Computed values

CdPbO2 in P4mm
functional: rVV10
unit-cell volume (12 atoms): 222.7 Å³

TiSi2C3 in P3m1
functional: PBEsol
conventional cell volume: 134.1 Å³
number of formula units Z: 2

rocksalt tin antimonide
functional: r2SCAN
volume of the conventional unit cell (8 atoms): 231.4 Å³

CuPt3CrS5 in C2/m
functional: r²SCAN+rVV10
unit cell volume (Z = 8): 1445 Å³
volume per atom: 18.06 Å³

VTi3C4 in I4/mmm
functional: r2SCAN
unit cell volume: 156.7 Å³
number of formula units Z: 2

CaSiAs2 in I-42d
functional: r2SCAN
cell volume (16 atoms): 386.9 Å³

SrCa3Rh2Ag2N2 in Fmmm
functional: r²SCAN+SOC
unit cell volume: 796.4 Å³
number of formula units Z: 4

Zr2TiCo6Sn3 in Immm
functional: PBEsol
cell volume V: 347.3 Å³
number of atoms in the cell: 24